1. cubic CoRhMnSi (space group F4̄3m): r2SCAN+rVV10 net moment per formula unit 5.00 μB
2. tetragonal PrSiB₃ (space group I4̄m2): PBE (remark: 4f moments left out) net moment per formula unit 0.00 μB